- zinc blende mercury(II) telluride, Sb_Hg, 25% Sb: HSE06 computed widest gap near the Fermi level 0.411 eV, computed gap between filled and empty levels 0.000 eV; vs lab value: undoped HgTe (zincblende, F-43m): band gap 0.0 eV (298 K, zero-gap, direct)
- TiS3 (titanium trisulphide) (P2_1/m), Bi_Ti, 1 in 8: r2SCAN+D3(BJ)-ATM computed widest gap near the Fermi level 0.435 eV, computed gap between filled and empty levels 0.021 eV; vs lab value: undoped TiS3 (P21/m): band gap 1.3 eV